r2SCAN + spin-orbit coupling run on rhombohedral BaTiO3, conduction electrons finished: peak τ-scaled power factor σS²/τ at 300 K = 22 ×10¹⁰ W/(m K² s), peak τ-scaled power factor σS²/τ at 600 K = 60 ×10¹⁰ W/(m K² s), peak τ-scaled power factor σS²/τ at 900 K = 90 ×10¹⁰ W/(m K² s)
HSE06 + spin-orbit coupling run on Li2AlO(BO3) (space group P21/c, monoclinic), p-type transport (remark: The holes are so heavy that they may hop rather than move in bands, which the calculation assumes) finished: peak τ-scaled power factor σS²/τ at 300 K = 13 ×10¹⁰ W/(m K² s), peak τ-scaled power factor σS²/τ at 600 K = 11 ×10¹⁰ W/(m K² s), peak τ-scaled power factor σS²/τ at 900 K = 9.5 ×10¹⁰ W/(m K² s)
r2SCAN + spin-orbit coupling run on OsSbTe (space group P21/c, monoclinic), conduction electrons (remark: The undoped crystal's own electrons and holes change the coefficient by 10 μV/K or more up to 10¹⁹ per cm³ at 900 K, and the second set's often at heavier doping and lower temperature too. Those values hang on the gap, and on giving electrons and holes the same relaxation time. r2SCAN usually makes a gap too narrow. HSE06 gives these bands a gap of 1.34 eV) finished: maximum power factor divided by relaxation time at 300 K with a Seebeck coefficient magnitude of at least 100 μV/K = 4.6 ×10¹⁰ W/(m K² s)
r2SCAN + spin-orbit coupling run on LiH2C5O4 (space group P-1), holes (remark: The holes are so heavy that they may hop rather than move in bands, which the calculation assumes) finished: peak τ-scaled power factor σS²/τ at 300 K = 5.7 ×10¹⁰ W/(m K² s), peak τ-scaled power factor σS²/τ at 600 K = 6.2 ×10¹⁰ W/(m K² s), peak τ-scaled power factor σS²/τ at 900 K = 5.9 ×10¹⁰ W/(m K² s)
HSE06 + spin-orbit coupling run on SrLaAlO4 (space group I4mm, tetragonal), conduction electrons finished: peak τ-scaled power factor σS²/τ at 300 K = 3.3 ×10¹⁰ W/(m K² s), peak τ-scaled power factor σS²/τ at 600 K = 9.0 ×10¹⁰ W/(m K² s), peak τ-scaled power factor σS²/τ at 900 K = 16 ×10¹⁰ W/(m K² s)
HSE06 + spin-orbit coupling run on anorpiment (As2S3), conduction electrons finished: peak τ-scaled power factor σS²/τ at 300 K = 11 ×10¹⁰ W/(m K² s), peak τ-scaled power factor σS²/τ at 600 K = 18 ×10¹⁰ W/(m K² s), peak τ-scaled power factor σS²/τ at 900 K = 23 ×10¹⁰ W/(m K² s)
r2SCAN + spin-orbit coupling run on KNbO3 (space group Amm2), holes finished: peak τ-scaled power factor σS²/τ at 300 K = 27 ×10¹⁰ W/(m K² s), peak τ-scaled power factor σS²/τ at 600 K = 58 ×10¹⁰ W/(m K² s), peak τ-scaled power factor σS²/τ at 900 K = 82 ×10¹⁰ W/(m K² s)
r2SCAN + spin-orbit coupling run on SrAgBi (space group P63/mmc), holes (remark: The undoped crystal's own electrons and holes change the coefficient by 10 μV/K or more up to 10¹⁹ per cm³ at 300 K, up to 10²⁰ at 600 K and up to 10²⁰ at 900 K, and the second set's often at heavier doping and lower temperature too. Those values, of which some even have their sign reversed, hang on the overlap, and on giving electrons and holes the same relaxation time. r2SCAN can close a real gap) finished: peak τ-scaled power factor σS²/τ at 300 K = 1.8 ×10¹⁰ W/(m K² s), peak τ-scaled power factor σS²/τ at 600 K = 4.1 ×10¹⁰ W/(m K² s), peak τ-scaled power factor σS²/τ at 900 K = 8.9 ×10¹⁰ W/(m K² s)
HSE06 + spin-orbit coupling run on SrNb2O6 (space group Pbam, orthorhombic), p-type transport finished: peak τ-scaled power factor σS²/τ at 300 K = 15 ×10¹⁰ W/(m K² s), peak τ-scaled power factor σS²/τ at 600 K = 32 ×10¹⁰ W/(m K² s), peak τ-scaled power factor σS²/τ at 900 K = 44 ×10¹⁰ W/(m K² s)
r2SCAN + spin-orbit coupling run on ScSeS (space group P-1, triclinic), p-type transport finished: peak τ-scaled power factor σS²/τ at 300 K = 14 ×10¹⁰ W/(m K² s), peak τ-scaled power factor σS²/τ at 600 K = 35 ×10¹⁰ W/(m K² s), peak τ-scaled power factor σS²/τ at 900 K = 56 ×10¹⁰ W/(m K² s)
HSE06 + spin-orbit coupling run on Lu2Ta2O7 (space group Fd-3m, cubic), conduction electrons finished: peak τ-scaled power factor σS²/τ at 300 K = 8.7 ×10¹⁰ W/(m K² s), peak τ-scaled power factor σS²/τ at 600 K = 17 ×10¹⁰ W/(m K² s), peak τ-scaled power factor σS²/τ at 900 K = 13 ×10¹⁰ W/(m K² s)
r2SCAN + spin-orbit coupling run on Sr2PdF6 (space group Cmce), electrons (remark: The electrons are so heavy that they may hop rather than move in bands, which the calculation assumes) finished: peak τ-scaled power factor σS²/τ at 300 K = 2.7 ×10¹⁰ W/(m K² s), peak τ-scaled power factor σS²/τ at 600 K = 1.5 ×10¹⁰ W/(m K² s), peak τ-scaled power factor σS²/τ at 900 K = 1.0 ×10¹⁰ W/(m K² s)
HSE06 + spin-orbit coupling run on Ba2Si3O8 (space group P21), electrons finished: peak τ-scaled power factor σS²/τ at 300 K = 2.8 ×10¹⁰ W/(m K² s), peak τ-scaled power factor σS²/τ at 600 K = 8.0 ×10¹⁰ W/(m K² s), peak τ-scaled power factor σS²/τ at 900 K = 12 ×10¹⁰ W/(m K² s)
r2SCAN + spin-orbit coupling run on La2ZnO4 (space group Pnma, orthorhombic), conduction electrons finished: peak τ-scaled power factor σS²/τ at 900 K = 13 ×10¹⁰ W/(m K² s)
r2SCAN + spin-orbit coupling run on AuSn2As3 (space group Cc), electrons (remark: The undoped crystal's own electrons and holes change the coefficient by 10 μV/K or more up to 10²⁰ per cm³ at 300 K, up to 10²⁰ at 600 K and up to 10²⁰ at 900 K, and the second set's often at heavier doping and lower temperature too. Those values hang on the overlap, and on giving electrons and holes the same relaxation time. r2SCAN can close a real gap. HSE06 gives these bands no gap) finished: peak τ-scaled power factor σS²/τ at 300 K = 10 ×10¹⁰ W/(m K² s), peak τ-scaled power factor σS²/τ at 600 K = 31 ×10¹⁰ W/(m K² s), peak τ-scaled power factor σS²/τ at 900 K = 50 ×10¹⁰ W/(m K² s)
r2SCAN + spin-orbit coupling run on SrTiGeO5 (space group P21/c, monoclinic), p-type transport finished: peak τ-scaled power factor σS²/τ at 300 K = 18 ×10¹⁰ W/(m K² s), peak τ-scaled power factor σS²/τ at 600 K = 26 ×10¹⁰ W/(m K² s), peak τ-scaled power factor σS²/τ at 900 K = 27 ×10¹⁰ W/(m K² s)
HSE06 + spin-orbit coupling run on PbCl2-type ThS2 (space group Pnma), electrons finished: peak τ-scaled power factor σS²/τ at 300 K = 3.5 ×10¹⁰ W/(m K² s), peak τ-scaled power factor σS²/τ at 600 K = 9.3 ×10¹⁰ W/(m K² s), peak τ-scaled power factor σS²/τ at 900 K = 16 ×10¹⁰ W/(m K² s)
HSE06 + spin-orbit coupling run on defect chalcopyrite CdGa2Te4, p-type transport finished: maximum power factor divided by relaxation time at 300 K with a Seebeck coefficient magnitude of at least 100 μV/K = 5.7 ×10¹⁰ W/(m K² s)
r2SCAN + spin-orbit coupling run on β-Ga2O3, p-type transport finished: peak τ-scaled power factor σS²/τ at 300 K = 25 ×10¹⁰ W/(m K² s), peak τ-scaled power factor σS²/τ at 600 K = 35 ×10¹⁰ W/(m K² s), peak τ-scaled power factor σS²/τ at 900 K = 37 ×10¹⁰ W/(m K² s)
HSE06 + spin-orbit coupling run on Ca3GeO (space group Pnma, orthorhombic), p-type transport finished: maximum power factor divided by relaxation time at 600 K with a Seebeck coefficient magnitude of at least 100 μV/K = 21 ×10¹⁰ W/(m K² s)
HSE06 + spin-orbit coupling run on Pt5PbSi (space group P4/mmm, tetragonal), conduction electrons finished: peak τ-scaled power factor σS²/τ at 300 K = 0.11 ×10¹⁰ W/(m K² s), peak τ-scaled power factor σS²/τ at 600 K = 0.87 ×10¹⁰ W/(m K² s), peak τ-scaled power factor σS²/τ at 900 K = 2.8 ×10¹⁰ W/(m K² s)
HSE06 + spin-orbit coupling run on Ba6SnNb4O18 (space group R-3m, rhombohedral), conduction electrons finished: peak τ-scaled power factor σS²/τ at 300 K = 22 ×10¹⁰ W/(m K² s), peak τ-scaled power factor σS²/τ at 600 K = 39 ×10¹⁰ W/(m K² s), peak τ-scaled power factor σS²/τ at 900 K = 47 ×10¹⁰ W/(m K² s)
r2SCAN + spin-orbit coupling run on InGeS3 (space group C2/m, monoclinic), conduction electrons (remark: The undoped crystal's own electrons and holes change the coefficient by 10 μV/K or more up to 10¹⁸ per cm³ at 900 K, and the second set's often at heavier doping and lower temperature too. Those values hang on the gap, and on giving electrons and holes the same relaxation time. r2SCAN usually makes a gap too narrow. HSE06 gives these bands a gap of 1.41 eV) finished: peak τ-scaled power factor σS²/τ at 300 K = 8.7 ×10¹⁰ W/(m K² s), peak τ-scaled power factor σS²/τ at 600 K = 23 ×10¹⁰ W/(m K² s), peak τ-scaled power factor σS²/τ at 900 K = 36 ×10¹⁰ W/(m K² s)
r2SCAN + spin-orbit coupling run on Ba2ZnTeO6 (space group R-3m, rhombohedral), conduction electrons finished: peak τ-scaled power factor σS²/τ at 300 K = 2.7 ×10¹⁰ W/(m K² s), peak τ-scaled power factor σS²/τ at 600 K = 7.6 ×10¹⁰ W/(m K² s), peak τ-scaled power factor σS²/τ at 900 K = 13 ×10¹⁰ W/(m K² s)